Simulation summary

crystal & symmetry & case & theory & remark & result \\
\hline
trigonal LiAgPuBr6 & P-31c, No. 163 & - & r2SCAN+rVV10 & - & net magnetization 0.4 μB/atom \\
trigonal SrIr2P2 & P3221, No. 154 & - & r2SCAN+SOC & - & hole-band spin splitting 75 meV; spin splitting of the conduction band 120 meV \\
tetragonal SmSF & P4/nmm, No. 129 & - & r2SCAN & - & C11 188 GPa; C12 73.3 GPa; C13 79.7 GPa; C33 168 GPa; C44 58.4 GPa; C66 74.9 GPa \\
rhombohedral Sn2BiSb2 & R-3m, No. 166 & - & r2SCAN+rVV10 & metallic, and in good metals electrons carry most of the heat & B/G 2.20; longitudinal speed of sound 3.42 km s⁻¹; shear wave velocity 1.82 km s⁻¹; average acoustic velocity 2.03 km s⁻¹; θD 195 K; κL,min 0.41 W m⁻¹ K⁻¹ \\
rhombohedral CaSc3Au4 & R-3m, No. 166 & - & r2SCAN & - & absorption cross section per unit volume of a small sphere in water from 400 to 700 nm 29 μm²/μm³; absorption cross section per unit volume of a small sphere in water from 700 to 1350 nm 7.4 μm²/μm³ \\
In2GaN2As & P3m1 & - & PBEsol & - & lowest q = 0 optical phonon frequency ν_opt (minus sign if imaginary) 55.55 cm^-1 \\
monoclinic HoYO2Te & P21/m, No. 11 & - & r2SCAN & 4f levels left out & energy above the ground-state hull 0.0 meV per atom; volumetric mass density 6.82 g/cm^3; ΔEf with SOC -3.282 eV/atom \\
cubic Na3TeF & Pm-3m, No. 221 & at 6 GPa & r2SCAN+D4 & - & static dielectric constant κ 7 \\
hexagonal Mg6AuBi2 & P-62m, No. 189 & - & r2SCAN & - & (Vxx − Vyy)/Vzz at the Bi site 0.00 \\
BiMnGaO5 & Pbam & (001) surface, ending in half a plane of Bi2O2 over MnO2 & r2SCAN+U & - & E_surf 0.9 J/m² \\
Ca(111)–TiN(001) (rock salt structure) interface & - & - & r2SCAN+rVV10 & - & ideal work of separation (W_sep) 1.14 J/m²; adhesion energy Wad (capped at twice the metal's surface energy) 1.12 J/m²; wetting angle θ 0 °; interfacial distance 2.46 Å \\
cubic CdO & Fm-3m, No. 225 & conduction electrons & r2SCAN+SOC & The undoped crystal's own electrons and holes change the coefficient by 10 μV/K or more up to 10¹⁸ per cm³ at 300 K, up to 10¹⁹ at 600 K and up to 10¹⁹ at 900 K, and the second set's often at heavier doping and lower temperature too. Those values hang on the gap, and on giving electrons and holes the same relaxation time. r2SCAN usually makes a gap too narrow. HSE06 gives these bands a gap of 0.88 eV & (PF/τ)_max (300 K) 1.3 ×10¹⁰ W/(m K² s); (PF/τ)_max (600 K) 3.2 ×10¹⁰ W/(m K² s); (PF/τ)_max (900 K) 5.8 ×10¹⁰ W/(m K² s) \\